Al5InNP3As2 (Pm, No. 6) by DFT-LDA → theoretical band-gap energy 0.0 eV